When Al on Si's site in reidite (ZrSiO4) (I41/a) is calculated with r2SCAN with HSE06 band edges, the acceptor ionization energy (0/-) is 1.01 eV and the (0/-) level's depth below the conduction band minimum is 4.97 eV.
We ran DD-RSH-CAM on Cu vacancy in AgCuAl2Te4 (I-42m) and found that its acceptor ionization energy (0/-) is 0.07 eV and its (0/-) level's depth below the conduction band minimum is 1.73 eV.
We ran HSE06 on Al on Be's site in BeGeP2 (I-42d) (remark: further charges may be stable) and found that its (+/0) level relative to the valence band maximum is 1.57 eV and its donor ionization energy (+/0) is 0.05 eV.
When Sb vacancy in Sr5Al2Sb6 (Pnma) (site 4c at 0.5 0.25 0.91) is calculated with HSE06 (remark: further charges may be stable), the (+/-) level relative to the valence band maximum is 1.23 eV and the (+/-) level's depth below the conduction band minimum is 0.06 eV.